Simulation summary

At the r²SCAN+rVV10 level, K4Au2SbAs (space group Amm2) shows a magnitude of the As quadrupole coupling constant of 73.4 MHz and a highest nuclear quadrupole resonance frequency of arsenic of 37.0 MHz.

At the r²SCAN level, BeGeNa2O4 (space group P21/c) shows a magnitude of the Ge quadrupole coupling constant of 23.1 MHz and a highest nuclear quadrupole resonance frequency of germanium of 3.79 MHz.

At the r²SCAN level, O9Pb3TiZr2 (space group Cm) shows a magnitude of the Ti quadrupole coupling constant of 15.7 MHz and a highest nuclear quadrupole resonance frequency of titanium of 3.36 MHz.

At the r²SCAN level, MnPt2Zr (space group I4/mmm) shows a magnitude of the Mn quadrupole coupling constant of 2.28 MHz and a highest nuclear quadrupole resonance frequency of manganese of 0.684 MHz.

According to r²SCAN, Al4NbV2 (space group I4/mmm) has a magnitude of the V quadrupole coupling constant of 6.38 MHz, a highest nuclear quadrupole resonance frequency of vanadium of 1.37 MHz, a main component V_zz of the EFG tensor at Al of -2.14 ×10²¹ V/m², a quadrupole asymmetry parameter for aluminum of 0.09, a magnitude of the Al quadrupole coupling constant of 7.57 MHz and a highest nuclear quadrupole resonance frequency of aluminum of 2.27 MHz.

According to r²SCAN, AsLiOTh (space group P4/nmm) has a magnitude of the Th quadrupole coupling constant of 1726 MHz, a highest nuclear quadrupole resonance frequency of thorium of 518 MHz, a main component V_zz of the EFG tensor at As of 0.74 ×10²¹ V/m², a quadrupole asymmetry parameter for arsenic of 0.00, a magnitude of the As quadrupole coupling constant of 5.60 MHz and a highest nuclear quadrupole resonance frequency of arsenic of 2.80 MHz.

At the r²SCAN+rVV10 level, AuBr6Cs2Na (space group I4/mmm) shows a magnitude of the Na quadrupole coupling constant of 5.69 MHz and a highest nuclear quadrupole resonance frequency of sodium of 2.85 MHz.

At the r²SCAN level, MgO2Zn (space group P3m1) shows a magnitude of the Zn quadrupole coupling constant of 24.3 MHz and a highest nuclear quadrupole resonance frequency of zinc of 7.28 MHz.

At the r²SCAN+rVV10 level, I4KNaRb2 (space group P2/m) shows a magnitude of the Na quadrupole coupling constant of 0.284 MHz and a highest nuclear quadrupole resonance frequency of sodium of 0.142 MHz.

At the r²SCAN level, CaMg2Au2Al2 (space group R-3m) shows a magnitude of the Mg quadrupole coupling constant of 0.312 MHz, a highest nuclear quadrupole resonance frequency of magnesium of 0.094 MHz, a main component V_zz of the EFG tensor at Al of 4.95 ×10²¹ V/m², a quadrupole asymmetry parameter for aluminum of 0.00, a magnitude of the Al quadrupole coupling constant of 17.6 MHz and a highest nuclear quadrupole resonance frequency of aluminum of 5.27 MHz.

At the r²SCAN+rVV10 level, C17H11NO (space group Pc) shows a magnitude of the N quadrupole coupling constant of 3.83 MHz and a highest nuclear quadrupole resonance frequency of nitrogen of 2.96 MHz.

According to r²SCAN, CuPdSi2Zr (space group I-4m2) has a magnitude of the Pd quadrupole coupling constant of 14.4 MHz, a highest nuclear quadrupole resonance frequency of palladium of 4.31 MHz, a main component V_zz of the EFG tensor at Cu of 1.36 ×10²¹ V/m², a quadrupole asymmetry parameter for copper of 0.00, a magnitude of the Cu quadrupole coupling constant of 7.22 MHz and a highest nuclear quadrupole resonance frequency of copper of 3.61 MHz.

At the r²SCAN+rVV10 level, Cl6LiReTl (space group P-31c) shows a magnitude of the Cl quadrupole coupling constant of 29.3 MHz and a highest nuclear quadrupole resonance frequency of chlorine of 14.8 MHz.

According to r²SCAN, NiS2Sr (space group P4/nmm) has a magnitude of the Ni quadrupole coupling constant of 15.0 MHz and a highest nuclear quadrupole resonance frequency of nickel of 7.51 MHz.

At the r²SCAN level, potassium aluminum carbonate hydroxide (KAl(CO3)(OH)2) (space group Cmcm) shows a magnitude of the Al quadrupole coupling constant of 4.05 MHz, a highest nuclear quadrupole resonance frequency of aluminum of 1.15 MHz, a main component V_zz of the EFG tensor at H of 3.73 ×10²¹ V/m², a quadrupole asymmetry parameter for hydrogen of 0.04, a magnitude of the H quadrupole coupling constant of 0.258 MHz and a highest nuclear quadrupole resonance frequency of hydrogen of 0.196 MHz.

According to r²SCAN+rVV10, C8H13NO3S (space group P21) has a magnitude of the S quadrupole coupling constant of 29.5 MHz and a highest nuclear quadrupole resonance frequency of sulfur of 17.0 MHz.

At the r²SCAN level, Al3CoCu2 (space group P4/mmm) shows a magnitude of the Cu quadrupole coupling constant of 5.73 MHz and a highest nuclear quadrupole resonance frequency of copper of 2.87 MHz.

According to r²SCAN, N2ScTa (space group R3m) has a magnitude of the Ta quadrupole coupling constant of 108 MHz and a highest nuclear quadrupole resonance frequency of tantalum of 23.1 MHz.

According to r²SCAN+rVV10, Cl6K2NaSb (space group P21/c) has a magnitude of the Na quadrupole coupling constant of 0.451 MHz, a highest nuclear quadrupole resonance frequency of sodium of 0.256 MHz, a main component V_zz of the EFG tensor at Sb of -0.91 ×10²¹ V/m², a quadrupole asymmetry parameter for antimony of 0.94, a magnitude of the Sb quadrupole coupling constant of 12.0 MHz and a highest nuclear quadrupole resonance frequency of antimony of 3.21 MHz.

According to r²SCAN+rVV10, Br6Cs2InRb3 (space group C2/m) has a magnitude of the In quadrupole coupling constant of 12.9 MHz and a highest nuclear quadrupole resonance frequency of indium of 2.01 MHz.

At the r²SCAN+U level, FeLaMnO5 (space group Pbam) shows a magnitude of the Mn quadrupole coupling constant of 25.6 MHz, a highest nuclear quadrupole resonance frequency of manganese of 7.05 MHz, a main component V_zz of the EFG tensor at Fe of 5.92 ×10²¹ V/m² and a quadrupole asymmetry parameter for iron of 0.43.

According to r²SCAN, beta-AlCaF6Na has a magnitude of the Ca quadrupole coupling constant of 0.983 MHz and a highest nuclear quadrupole resonance frequency of calcium of 0.210 MHz.

At the r²SCAN level, Ba2Co3N2 (space group Cmce) shows a magnitude of the N quadrupole coupling constant of 1.16 MHz and a highest nuclear quadrupole resonance frequency of nitrogen of 1.04 MHz.

At the r²SCAN level, CuGaMg (space group Pnma) shows a magnitude of the Cu quadrupole coupling constant of 15.8 MHz, a highest nuclear quadrupole resonance frequency of copper of 8.29 MHz, a main component V_zz of the EFG tensor at Ga of -4.15 ×10²¹ V/m², a quadrupole asymmetry parameter for gallium of 0.25, a magnitude of the Ga quadrupole coupling constant of 17.2 MHz and a highest nuclear quadrupole resonance frequency of gallium of 8.67 MHz.

According to r²SCAN, CaCu2In5 (space group Immm) has a magnitude of the Cu quadrupole coupling constant of 6.52 MHz and a highest nuclear quadrupole resonance frequency of copper of 3.38 MHz.

At the r²SCAN level, KZn(HPO4)(H2PO4)·H2O (space group P-1) shows a magnitude of the Zn quadrupole coupling constant of 7.58 MHz and a highest nuclear quadrupole resonance frequency of zinc of 2.05 MHz.

At the r²SCAN+rVV10 level, BaBr4H2 (space group Fdd2) shows a magnitude of the H quadrupole coupling constant of 0.052 MHz and a highest nuclear quadrupole resonance frequency of hydrogen of 0.039 MHz.

According to r²SCAN+rVV10, CsDy(C2O4)(SO4)·H2O (space group P21/c) has a magnitude of the S quadrupole coupling constant of 3.80 MHz and a highest nuclear quadrupole resonance frequency of sulfur of 1.94 MHz.

According to r²SCAN, BaCu2S3 (space group Immm) has a magnitude of the Cu quadrupole coupling constant of 33.7 MHz and a highest nuclear quadrupole resonance frequency of copper of 17.1 MHz.

According to r²SCAN+rVV10, Ge2La2Se (space group R-3m) has a magnitude of the Ge quadrupole coupling constant of 53.1 MHz, a highest nuclear quadrupole resonance frequency of germanium of 8.85 MHz, a main component V_zz of the EFG tensor at Se of -1.89 ×10²¹ V/m² and a quadrupole asymmetry parameter for selenium of 0.00.

At the r²SCAN level, F3Nb2O3 (space group R-3m) shows a magnitude of the O quadrupole coupling constant of 0.828 MHz, a highest nuclear quadrupole resonance frequency of oxygen of 0.247 MHz, a main component V_zz of the EFG tensor at F of 8.51 ×10²¹ V/m² and a quadrupole asymmetry parameter for fluorine of 0.02.

According to r²SCAN, CaGeRh2Si (space group P4/nmm) has a magnitude of the Ge quadrupole coupling constant of 32.6 MHz, a highest nuclear quadrupole resonance frequency of germanium of 5.43 MHz, a main component V_zz of the EFG tensor at Si of -2.45 ×10²¹ V/m² and a quadrupole asymmetry parameter for silicon of 0.00.